DFT results

At the LDA (VWN) level, BiS$_2$SeY (P2/m) (remark: doubtful: it includes the strain energy of another functional's geometry) shows an energy relative to the composition-weighted average of Bi$_2$S$_2$Se and Y$_2$S$_2$Se in their R-3m forms of 12.57 meV per atom.